Calculated properties

crystal; symmetry; method; result
BaMnSi3O9; P-6c2; r2SCAN+U; "volume of the conventional unit cell 361.8 Å³; number of formula units Z 2"
filled skutterudite CeRu4P12; -; r2SCANh; "volume of the conventional unit cell 519.9 Å³; number of atoms in the cell 34; volume per atom 15.29 Å³"
LaOsSi3; I4mm; PET-MAD-S 1.6 (machine-learned potential); "volume of the conventional unit cell 183.6 Å³; number of atoms in the cell 10; volume per atom 18.36 Å³"
AlSc3GaN5; R3m; PET-OMat-S (machine-learned potential); "volume of the conventional unit cell (hexagonal axes) 317.0 Å³; number of atoms in the cell 30; volume per atom 10.57 Å³"
SnMgO2; P2_1/m; r2SCAN meta-GGA; volume of the conventional unit cell (Z = 2) 128.8 Å³
Cs2Tl3Cl5; C2/m; DFT (PBEsol); "volume of the conventional unit cell (Z = 2) 712.2 Å³; volume per atom 35.61 Å³"
Ba2LiOsO6; Fm-3m; DFT (PBE); "volume of the conventional unit cell 551.3 Å³; number of atoms in the cell 40"
CoPt2NiAl4; Pm; DFT-LDA; volume of the conventional unit cell (8 atoms) 102.7 Å³
Al2SF4; P4_2/n; r2SCAN meta-GGA; volume of the conventional unit cell (28 atoms) 346.9 Å³
BaIrS2; Cmcm; r2SCAN+rVV10; volume of the conventional unit cell (16 atoms) 390.4 Å³
Hf12TeS3; P1; SevenNet-l3i5 (machine-learned potential); "volume of the conventional unit cell (16 atoms) 319.2 Å³; volume per atom 19.95 Å³"
AlB2-type ZrB2; -; SCAN; "volume of the conventional unit cell 30.61 Å³; number of formula units Z 1"